## amorphous SnO2, N on O's site
HSE06 hybrid DFT results
remark: this method missed its lab check; a learned potential made the glass; only 2 of 6 sites gave a value
standard deviation over sites of the vertical level above valence band (charge 0 to +1): 0.21 eV

## non-crystalline Y2O3, O_i
HSE06 hybrid DFT results
remark: this method missed its lab check; a learned potential made the glass; only 3 of 6 sites gave a value
standard deviation over sites of the vertical level above valence band (charge +1 to 0): 0.53 eV

## amorphous Si2N2O, Te on Si's site
HSE06 hybrid DFT results
remark: this method missed its lab check in oxides; a learned potential made the glass; only 3 of 6 sites gave a value
standard deviation over sites of the vertical level above valence band (charge +1 to 0): 0.82 eV

## non-crystalline SiN1.333, Ir_Si
HSE06 hybrid DFT results
remark: this method missed its lab check in oxides; a learned potential made the glass; often inside a band
standard deviation over sites of the vertical level above valence band (charge 0 to +1): 0.14 eV
standard deviation over sites of the vertical level above valence band (charge -2 to -3): 0.44 eV